First-principles data

rhombohedral RbClO₃ (rubidium chlorate) (space group R3m); DFT (r2SCAN); maximum phonon frequency at Γ with the non-analytical term correction: 1009 1/cm
rocksalt lithium bromide; B3LYP; maximum phonon frequency at Γ with the non-analytical term correction: 313 1/cm; zone-center LO phonon frequency: 313 1/cm; vs measured: zone-centre LO phonon = 324 cm⁻¹